Calculated properties

orthorhombic InAl$_5$Rb$_4$ [Imm2, no. 44] by HSE06 hybrid DFT -> unit cell volume 669.0 Å³, number of atoms in the cell 20
monoclinic MoTaS$_4$ [Pm, no. 6] by PBE+D3(BJ) -> unit-cell volume (6 atoms) 106.7 Å³, volume per atom 17.78 Å³
m-ZrO$_2$ by rigid-ion Morse (force field) -> unit cell volume (Z = 4) 141.6 Å³
rhombohedral AgK$_2$Cs$_3$Sb$_2$ [R$\bar{3}$m, no. 166] by rVV10 -> cell volume (hexagonal axes) 1004 Å³, number of atoms in the cell 24, volume per atom 41.83 Å³
fcc Zn by r2SCAN meta-GGA -> unit cell volume (4 atoms) 57.36 Å³
tetragonal Ga$_5$RhHf [P4/mmm, no. 123] by r2SCAN meta-GGA -> cell volume 116.7 Å³, number of atoms in the cell 7, volume per atom 16.67 Å³
orthorhombic FeCl$_2$ [Pnnm, no. 58] by r²SCAN+U+rVV10 -> conventional cell volume 123.9 Å³, number of formula units Z 2, volume per atom 20.65 Å³
tetragonal Al$_2$GaInN$_4$ [I$\bar{4}$2m, no. 121] by PET-OMAD-S+D3(BJ) (machine-learned potential) -> cell volume 185.8 Å³, number of formula units Z 2